Compound	Space group	Method	Result
GaSiN2	P63/mmc, hexagonal	PET-OMat-S (machine-learned potential)	volume of the unit cell 93.83 Å³; number of formula units Z 2
ZrFeNi3Pd	R3m, rhombohedral	PET-OMat-S (machine-learned potential)	volume of the unit cell (hexagonal axes) 247.3 Å³; number of formula units Z 3
Cd2HgZnTe4	Pmm2, orthorhombic	PBEsol	volume of the unit cell 260.5 Å³; number of formula units Z 1
Ga2Al2AsSb3	P3m1, trigonal	optPBE-vdW	volume of the unit cell 231.4 Å³; number of formula units Z 1
tin monoselenide (SnSe)	P4/nmm, tetragonal	rev-vdW-DF2	volume of the unit cell 110.1 Å³; number of formula units Z 2
potassium tetrachloroaurate(III) (KAuCl4)	Cmcm, orthorhombic	HSE06	volume of the unit cell (24 atoms) 789.4 Å³
CdHgS2	P3m1, trigonal	PBEsol	volume of the unit cell 100.7 Å³; number of atoms in the cell 4; volume per atom 25.17 Å³
YSb(BO3)2	R-3, rhombohedral	PBE	volume of the unit cell (hexagonal axes) 371.7 Å³; number of atoms in the cell 30
Zr2Cu3AgSi4	C222, orthorhombic	optPBE-vdW	volume of the unit cell (20 atoms) 308.8 Å³; volume per atom 15.44 Å³
Cr3Ge5O16	Imm2	r2SCAN+U	volume of the unit cell 449.8 Å³; number of formula units Z 2
MgPd2Ga4	P42/mnm, tetragonal	r2SCAN	volume of the unit cell (14 atoms) 234.8 Å³
Ta2Mn3Al	P4/mmm, tetragonal	MACE-MPA-0 (machine-learned potential)	volume of the unit cell 83.40 Å³; number of formula units Z 1; volume per atom 13.90 Å³
HfSn2SiO8	Immm, orthorhombic	r2SCAN	volume of the unit cell (24 atoms) 266.9 Å³
ScAl2	P6/mmm	MACE-MPA-0 (machine-learned potential)	volume of the unit cell (Z = 1) 54.84 Å³
Tl3AgI5	P-62c, hexagonal	r2SCAN+rVV10	volume of the unit cell 1248 Å³; number of atoms in the cell 36
SrAuZn	Imma	optB86b-vdW	volume of the unit cell 266.6 Å³; number of atoms in the cell 12
Cd4SSe3	P3m1, trigonal	PBEsol	volume of the unit cell 217.1 Å³; number of atoms in the cell 8; volume per atom 27.13 Å³
CuCF6	P21	r2SCAN+rVV10	volume of the unit cell 1001 Å³; number of formula units Z 10
ScNb2O6	P21	PET-OMat-S (machine-learned potential)	volume of the unit cell 221.8 Å³; number of atoms in the cell 18
Sc2SbSe	R-3m, rhombohedral	LDA	volume of the unit cell (hexagonal axes, Z = 3) 255.7 Å³
Mo2Ru4AgAl	R-3m, rhombohedral	vdW-DF-cx	volume of the unit cell (hexagonal axes, Z = 3) 343.1 Å³; volume per atom 14.30 Å³
PrCu3Fe4O12	Im-3	r2SCAN+U	volume of the unit cell 407.6 Å³; number of formula units Z 2
rock-salt BaTe	Fm-3m	vdW-DF2	volume of the unit cell 375.0 Å³; number of atoms in the cell 8; volume per atom 46.88 Å³
YSc2AlInN5	C2/m, monoclinic	PBEsol	volume of the unit cell 461.4 Å³; number of formula units Z 4
Lu3BiO4Br4	I4mm, tetragonal	r2SCAN+D3(BJ)	volume of the unit cell (Z = 2) 476.7 Å³; volume per atom 19.86 Å³
orthorhombic barium orthosilicate	Pnma, orthorhombic	r2SCAN	volume of the unit cell (Z = 4) 447.7 Å³; volume per atom 15.99 Å³
Hg2AsI2	P-1, triclinic	rVV10	volume of the unit cell (Z = 2) 343.0 Å³
ZrTiO4	P2/c	PET-OMat-S (machine-learned potential)	volume of the unit cell (12 atoms) 157.9 Å³
LiZrRhSn	F-43m, cubic	r2SCAN	volume of the unit cell (16 atoms) 267.3 Å³; volume per atom 16.71 Å³
NbRh2Al5	Cm, monoclinic	PET-OMAD-S (machine-learned potential)	volume of the unit cell (16 atoms) 237.6 Å³
NaAuTe	P63/mmc, hexagonal	r2SCAN	volume of the unit cell (6 atoms) 159.8 Å³; volume per atom 26.64 Å³
InGa5P6	P3m1, trigonal	HSE06	volume of the unit cell 255.0 Å³; number of atoms in the cell 12